Simulation summary

We ran r2SCAN+rVV10 on Cs2ScInI6 (Fm-3m) and found that its conventional cell volume (Z = 4) is 1819 Å³. We ran r²SCAN on MgSnPAs (I2_12_12_1) and found that its volume of the unit cell is 420.5 Å³ and its number of atoms in the cell is 16. When silicon(IV) oxide (Pnma) is calculated with GGA-PBEsol, the unit cell volume is 101.7 Å³, the number of atoms in the cell is 12 and the volume per atom is 8.479 Å³. We ran SevenNet-0 (machine-learned potential) on PbZn2Ge2 (I4/mmm) and found that its conventional cell volume (10 atoms) is 209.6 Å³ and its volume per atom is 20.96 Å³. We ran HISS on Ir4Bi4TeSe3 (R3) and found that its conventional cell volume (hexagonal axes) is 766.4 Å³ and its number of formula units Z is 3. When BaSrAl4S8 (C222) is calculated with HSE, the cell volume is 693.2 Å³ and the number of atoms in the cell is 28. When Pt2SSe (P-4m2) is calculated with LDA, the unit cell volume is 77.05 Å³ and the number of formula units Z is 1. When Zr5Sc3Si (Fmm2) is calculated with r²SCAN, the unit cell volume is 790.1 Å³ and the number of formula units Z is 4. We ran r²SCAN on Sc3Ir2Zn3 (P-62m) and found that its unit cell volume is 142.0 Å³ and its number of atoms in the cell is 8. When elemental sulfur (P3_221) is calculated with HSE06+D3, the conventional cell volume is 241.7 Å³ and the number of atoms in the cell is 9. When SnGe2Sb (P-3m1) is calculated with r2SCAN+rVV10, the unit-cell volume is 2066 Å³, the number of atoms in the cell is 80 and the volume per atom is 25.83 Å³. When CoTi2Te5 (P-1) is calculated with r2SCAN+rVV10, the volume of the unit cell (Z = 2) is 395.5 Å³. When ZnNiMnO4 (Imma) is calculated with r2SCAN+U, the unit cell volume is 284.5 Å³ and the number of formula units Z is 4. We ran GGA-PBEsol on AgCu2I4 (I-4) and found that its volume of the conventional unit cell (14 atoms) is 427.8 Å³. When LaY3O6 (Cm) is calculated with GGA-PBEsol, the unit cell volume is 279.2 Å³, the number of formula units Z is 2 and the volume per atom is 13.96 Å³. We ran LDA on zinc-blende GaSb (F-43m) and found that its conventional cell volume (8 atoms) is 220.8 Å³. We ran HSE06+D3(BJ) on Lu2In2Se5S (Cm) and found that its unit cell volume is 526.1 Å³ and its number of formula units Z is 2. We ran SCAN on Ag2InGaGeO6 (C2) and found that its conventional cell volume (22 atoms) is 298.9 Å³ and its volume per atom is 13.59 Å³. When double perovskite Cs2AgInF6 (Fm-3m) is calculated with GGA-PBEsol, the volume of the conventional unit cell (Z = 4) is 732.0 Å³. We ran rev-vdW-DF2 on WSeTe (R3m) and found that its volume of the conventional unit cell (hexagonal axes, 9 atoms) is 212.2 Å³. We ran r2SCAN+rVV10 on C24H34N2O12 (P-1) and found that its unit-cell volume (Z = 1) is 638.6 Å³. When titanium(IV) oxide (Pbcn) is calculated with HSE, the cell volume (48 atoms) is 492.0 Å³. We ran r²SCAN on TaHfVC2 (R3m) and found that its unit cell volume (hexagonal axes, Z = 3) is 187.4 Å³. When ZrTi2N4 (Cmcm) is calculated with r²SCAN, the unit-cell volume (28 atoms) is 290.4 Å³. When TlPb (R-3m) is calculated with SCAN, the cell volume (hexagonal axes) is 179.9 Å³ and the number of formula units Z is 3. We ran r²SCAN on RbZnAs (P-6m2) and found that its unit-cell volume is 85.04 Å³ and its number of atoms in the cell is 3. When Ag3Bi2AsS6 (P-3m1) is calculated with GGA-PBE, the unit cell volume (12 atoms) is 256.8 Å³. When Hf4IrAu (P4/mmm) is calculated with PET-MAD-S 1.6 (machine-learned potential), the unit cell volume (6 atoms) is 117.4 Å³. We ran SevenNet-0 (machine-learned potential) on MgCu3O4 (Cmmm) and found that its unit cell volume is 164.2 Å³ and its number of formula units Z is 2. When Rb2PtTe2 (Immm) is calculated with GGA-PBEsol, the unit cell volume is 341.9 Å³, the number of atoms in the cell is 10 and the volume per atom is 34.19 Å³. When CdFeCl4 (P-42c) is calculated with r2SCAN+U, the unit cell volume is 346.7 Å³, the number of formula units Z is 2 and the volume per atom is 28.89 Å³. When La5Th3Ti4N14 (P4mm) is calculated with r²SCAN, the conventional cell volume (26 atoms) is 389.0 Å³.